* CaGa₃Al₄ (space group P4/mmm): DFT-r2SCAN formation energy -0.20 eV per atom
* CuMg2InS4 (space group I-42m): DFT-r2SCAN Frohlich binding (hole) 67 meV, Frohlich binding (electron) 22 meV
* Y3In2Ga3O12 (space group Ia-3d): r2SCAN + SOC valence spin splitting 0.00 meV, valence spin splitting coefficient α 0.00 eV Å, conduction spin splitting 0.00 meV, conduction spin splitting coefficient α 0.00 eV Å
* Li₂BeH₄ (space group P2₁/c): DFT-r2SCAN vibrational free energy (50 K) 144 meV/atom, vibrational free energy (100 K) 143 meV/atom, vibrational free energy (200 K) 139 meV/atom, vibrational free energy (298 K) 130 meV/atom, vibrational free energy (600 K) 80 meV/atom, vibrational free energy (1000 K) -30 meV/atom